According to LDA, ScGe2SbTe5 (space group P3m1) has a unit cell volume (9 atoms) of 245.1 Å³.
According to r2SCAN+rVV10, Al2SeS2 (space group Cc) has a cell volume V of 448.2 Å³, a number of formula units Z of 4 and a volume per atom of 22.41 Å³.
At the PBEsol+D3(BJ) level, CsLiZnS2 (space group I-4m2) shows a unit-cell volume of 210.6 Å³, a number of formula units Z of 2 and a volume per atom of 21.06 Å³.
According to N12, Y2ZrIr3 (space group P-3m1) has a volume of the conventional unit cell (Z = 1) of 112.8 Å³.
At the GAM level, CaTcF6 (space group R-3) shows a unit cell volume (hexagonal axes, 24 atoms) of 448.2 Å³ and a volume per atom of 18.68 Å³.
At the r2SCAN level, Sc2MnNi3 (space group P63/mmc) shows a unit cell volume (12 atoms) of 170.4 Å³.
According to r2SCAN, antifluorite Li2Se has a unit cell volume of 217.3 Å³ and a number of formula units Z of 4.
According to r2SCAN+rVV10, Cs2TlAs3P4 (space group Cmc2_1) has a volume of the conventional unit cell (40 atoms) of 1247 Å³.
According to mBEEF, KLiTlAs (space group R3m) has a unit-cell volume (hexagonal axes) of 338.8 Å³ and a number of formula units Z of 3.
At the LDA level, Sc3InO (space group Pm-3m) shows a unit-cell volume of 81.63 Å³ and a number of formula units Z of 1.
According to rVV10, ZrTi3Se8 (space group R-3m) has a volume of the conventional unit cell (hexagonal axes, 36 atoms) of 867.6 Å³.
At the BEEF-vdW level, Rh2S3 (space group Pbcn) shows a cell volume V of 324.8 Å³ and a number of atoms in the cell of 20.